DFT results

crystal  symmetry  functional  result
VCaSiO₅  P2₁/c, monoclinic  harmonic phonons (r2SCAN+U, with PBEsol+U's Born charges)  ratio of upper to lower edge of the lowest phonon band gap (r2SCAN+U, 1 if no gap) 1.09; phonon zero-point energy E_ZP from r2SCAN with a Hubbard U correction 81.9 meV/atom; vibrational contribution to the entropy at T = 298 K from r2SCAN with a Hubbard U correction 126.4 J/(mol K); C_V at 298 K (harmonic, r²SCAN+U) 138.4 J/(mol K)
inverse spinel zinc orthostannate (Zn2SnO4)  Imma, orthorhombic  r2SCAN, harmonic  upper bound over lower bound of the lowest forbidden phonon frequency range (DFT-r2SCAN, 1 if there is none) 1; r2SCAN ZPE 62.6 meV/atom; vibrational contribution to the entropy at 298 K using the r²SCAN functional 140.0 J/(mol K)
BiSb₃Se₆  P2₁/m, monoclinic  r2SCAN+rVV10, harmonic  phonon cut-off frequency from r2SCAN including dispersion interactions 218 cm^-1; vibrational contribution to the entropy at 298 K using the r²SCAN functional 449 J/(mol K); largest imaginary phonon frequency (r2SCAN, given as negative, 0 if none) 0 cm^-1
La₃O₂N  Fddd, orthorhombic  DFT (r2SCAN)  energy above the convex hull 0.0 meV/atom; cohesion energy 6.32 eV/atom; Fermi-level density of states 0.34 per eV per atom; unenhanced Sommerfeld coefficient γ 4.74 mJ/(mol K²); ρ_calc 7.31 g/cc